First-principles data

crystal, space group, theory, remark, result
Mg2Hg3(AsO4)2, P-1, r2SCAN+rVV10, -, magnetic moment 0.00 μB/formula unit
TmNiBeSi, Cmc21, GGA-PBE, 4f moments left out, net magnetisation per formula unit 0.00 μB
AlCo2Gd2, "Immm, no. 71", r²SCAN, -, net magnetic moment 13.0 μB/formula unit
RuPd12Pt3, P4/mmm, r²SCAN, -, net magnetisation per formula unit 7.59 μB
tetrataenite (FeNi), -, WC, -, total magnetic moment per formula unit 3.25 μB
Nb2SrKO6F, "Immm, no. 71", r²SCAN, -, total spin moment 0.00 μB per formula unit
BaAuGaSe3, P4/nmm, r²SCAN, -, total magnetic moment per formula unit 0.00 μB
ilmenite-type manganese metastannate, -, r2SCAN+rVV10, -, magnetic moment per formula unit 0.00 μB
Au3Cs4PH2, "Amm2, no. 38", r2SCAN+rVV10, -, net magnetic moment 0.00 μB/formula unit
Ni6Mn2Mg, "Fmmm, no. 69", r2SCAN+rVV10, -, net magnetic moment 10.84 μB/formula unit
MgAl(HPO4)(PO4)·2H2O, "P2_1, no. 4", r2SCAN+rVV10, -, net magnetic moment 0.00 μB/formula unit
Fe6HfGe4Si2, "P6/mmm, no. 191", HSE12s, -, magnetic moment per formula unit 0.00 μB